compound & space group & case & method & result \\
\hline
tetragonal In$_{2}$IrCoFe$_{2}$Ti$_{2}$ & No. 115 & - & r2SCAN & average DOS within approximately ±0.4 eV of the Fermi level 0.345 states/eV per atom; enthalpy of mixing ΔH$_{mix}$ from the F$\bar{4}$3m end members TiFeIrIn and TiFeCoIn 5.114 meV atom⁻¹ \\
orthorhombic Ni$_{3}$Pt$_{3}$Fe$_{2}$ & No. 47 & neutral interstitial B atom, 32 atoms per supercell & optPBE-vdW & average DOS within approximately ±0.4 eV of the Fermi level 0.977 states/eV per atom; spin polarization near the Fermi level -50.75 %; net μ$_{spin}$ per cell 35.5 μ_B; largest local magnetic moment (spin contribution) 3.034 μ_B \\
monoclinic Zn$_{8}$NbZr$_{2}$Hf & No. 8 & neutral missing Zn atom (site 3 of 4), 36 atoms per supercell & r2SCAN+SOC & average DOS within approximately ±0.4 eV of the Fermi level 0.892 states/eV per atom \\
GaTa$_{2}$C MAX phase & - & Zn substitutional on Ga, on 1 of 8 sublattice sites & r2SCAN & average DOS within approximately ±0.4 eV of the Fermi level 0.335 states/eV per atom \\